tetragonal Sr4InO5 (No. 79) by r2SCAN -> energy above hull 125 meV/atom, cohesive energy 4.96 eV/atom, states at Fermi level 0.14 per eV per atom, unenhanced Sommerfeld coefficient 3.2 mJ/(mol K²), density 5.39 g/cm³
Fr2Cr3Se6 (C2/m) by r2SCAN+rVV10 -> energy above hull 26 meV/atom, states at Fermi level 0.32 per eV per atom, unenhanced Sommerfeld coefficient 8.4 mJ/(mol K²), density 5.90 g/cm³, formation energy with spin-orbit coupling -0.980 eV/atom
Si0.67Zr0.17Al0.09Mg0.07O1.191N0.463 glass by r2SCAN+rVV10 (remark: a learned potential made the glass) -> vibrational entropy at 300 K 1.66 k_B per atom, zero-point energy 97.2 meV/atom
rhombohedral WCo (No. 166), (10-10) facet, 5.4 Å slab by PBEsol+DMFT -> electronic heat capacity coefficient γ 15.060 mJ/(mol K²)
tetragonal YCu2O4 (No. 88) by PBEsol+DMFT -> electronic heat capacity coefficient γ 18.725 mJ/(mol K²)
Ca4Ag2In (P63/mmc) by r2SCAN -> energy above hull 62 meV/atom, cohesive energy 2.67 eV/atom, states at Fermi level 0.68 per eV per atom, unenhanced Sommerfeld coefficient 11.27 mJ/(mol K²), density 4.10 g/cm³
orthorhombic Ba2Rh2Zn (No. 71) by r2SCAN -> energy above hull 18 meV/atom, cohesive energy 3.60 eV/atom, states at Fermi level 0.37 per eV per atom, unenhanced Sommerfeld coefficient 4.35 mJ/(mol K²), density 7.35 g/cm³
CH6N2 (P21/c) by r2SCAN+rVV10 -> vibrational entropy (50 K) 10.8 J/(mol K), vibrational entropy (100 K) 30.6 J/(mol K), vibrational entropy (200 K) 64.8 J/(mol K), vibrational entropy (298 K) 90.9 J/(mol K), vibrational entropy (600 K) 158.4 J/(mol K), vibrational entropy (1000 K) 230.4 J/(mol K)
tetragonal CoMn (No. 123) by PBEsol+DMFT -> electronic heat capacity coefficient γ 20.04 mJ/(mol K²)
SrRhNiGa2 (I-4m2), (100) surface, 6.2 Å film by PBEsol+DMFT -> electronic heat capacity coefficient γ 7.435 mJ/(mol K²)
monoclinic Cu2ZnSiSe2S2 (No. 5), element: Zn by r2SCAN, harmonic -> ratio of the lowest phonon gap's upper edge to its lower (1 if there is no gap) by r2SCAN 1.03, zero-point energy by r2SCAN 38.1 meV per atom, vibrational entropy at 298 K by r2SCAN 251.2 J/(mol K), mean frequency of Zn's vibrations by r2SCAN 139 cm⁻¹, mean force constant of Zn by r2SCAN 93 N/m, root-mean-square displacement of Zn along one axis at 0 K by r2SCAN 0.04876 Å
hexagonal Sr3(BO3)As (No. 194) by r2SCAN -> vibrational entropy (50 K) 20.8 J/(mol K), vibrational entropy (100 K) 70.4 J/(mol K), vibrational entropy (200 K) 152.8 J/(mol K), vibrational entropy (298 K) 212.0 J/(mol K), vibrational entropy (600 K) 331.2 J/(mol K), vibrational entropy (1000 K) 426.4 J/(mol K)